Simulation summary

PET-MAD-S 1.6 (machine-learned potential) predicts that the Ru₅Ir₄ (1 0 0) surface in I4/mmm, tetragonal (t_film = 12.1 Å) has a γ_surf of 3.09 J m⁻². r²SCAN predicts that LiAg3O2 in Ibam (at 300 K) has a phonon frequency below which 50% of the heat is carried for a grain size of 100 nm of 62 1/cm and a phonon frequency below which 90% of the heat is carried for a grain size of 100 nm of 244 1/cm. MACE-MPA-0 (machine-learned potential) gives MgLa₂HfO₆ in R-3, rhombohedral a lowest zone-center optical phonon frequency (negative if imaginary) of -50.04 1/cm. r²SCAN predicts that LuCd₂SbO₆ in R3, rhombohedral has a basal-plane hole effective mass of 3.3 mₑ and a mh* along c of 6.1 mₑ.